DFT results

Compound & Space group & Case & Functional & Remark & Result \\
\hline
GaCrV$_{2}$ & P4$_{2}$/mmc, No. 131 & - & r2SCAN + spin-orbit coupling & - & magnetocrystalline anisotropy K 0.15 MJ/m³; magnetocrystalline energy 0.017 meV per magnetic atom \\
Ni3Pt6InSn2Sb6 & Cmcm & - & r²SCAN & - & bulk modulus B$_{0}$ 60 GPa \\
C11H12OS2 & P-1 & - & r2SCAN+rVV10 & - & stiffness coefficient c$_{44}$ 5.4 GPa; stiffness coefficient c$_{55}$ 8.8 GPa; stiffness coefficient c$_{66}$ 8.7 GPa; stiffness coefficient c$_{14}$ -4.6 GPa; stiffness coefficient c$_{15}$ -5.5 GPa; stiffness coefficient c$_{16}$ 5.7 GPa \\
RbSbB2O6 & Pmn21 & - & r²SCAN & - & average Rb Bader charge 0.90 e; average Sb Bader charge 3.27 e; average B Bader charge 2.43 e; average O Bader charge -1.50 e \\
CaP$_{2}$GeO$_{6}$ & R$\bar{3}$, No. 148 & - & r²SCAN & doubtful: the cell's symmetry or starting geometry may have kept it from a lower structure & enthalpy of formation -1.9 eV per atom \\
TlPS$_{2}$Se$_{2}$ & P1, No. 1 & - & PBEsol & - & cell volume per atom 26 A^3/atom \\
CaNi3B & P4mm & - & optPBE-vdW & without LO-TO splitting & highest-frequency Γ mode without LO–TO splitting 475 1/cm \\
Hg3ZnS2Te2 & P3m1 & +2.4% biaxial strain in the (0001) plane & r²SCAN & - & cell volume per atom 30 A^3/atom \\